First-principles data

## 4H-Ge in P63/mmc, #194
DFT (LDA) results
cell volume (8 atoms): 180.8 Å³

## trigonal Te in P3121, #152
DFT (PBEsol) results
conventional cell volume: 95.15 Å³
number of atoms in the cell: 3
volume per atom: 31.72 Å³

## monoclinic Mg3Zn2O5 in C2/m, #12
DFT (PBEsol) results
conventional cell volume: 189.9 Å³
number of atoms in the cell: 20
volume per atom: 9.496 Å³

## tetragonal HgInAlSiAs4 in I-4, #82
hybrid DFT (HSE06) results
unit cell volume (Z = 2): 395.2 Å³

## cubic ZnO in F-43m, #216
hybrid DFT (HSE06) results
unit-cell volume (8 atoms): 96.23 Å³
volume per atom: 12.03 Å³

## monoclinic TaNbW2 in P2/m, #10
SevenNet-0 (machine-learned potential) results
conventional cell volume: 68.51 Å³
number of formula units Z: 1
volume per atom: 17.13 Å³

## cubic Co2LiGe in Fm-3m, #225
DFT (PBEsol) results
unit-cell volume (16 atoms): 168.8 Å³

## monoclinic BiSbAs2O8 in Pm, #6
SevenNet-l3i5 (machine-learned potential) results
volume of the unit cell (12 atoms): 190.0 Å³

## NiCu5 in Cmmm
EAM (force field) results
volume of the unit cell (Z = 2): 140.2 Å³

## monoclinic Cs2Ag2Cu2TaVTe8 in P21, #4
r²SCAN+rVV10 results
unit cell volume (32 atoms): 1050 Å³

## rhombohedral LaAuO2 in R-3m, #166
revPBE0 results
volume of the conventional unit cell (hexagonal axes, Z = 3): 235.2 Å³

## orthorhombic TiSi in Cmcm, #63
OFR2 results
volume of the conventional unit cell (Z = 4): 117.0 Å³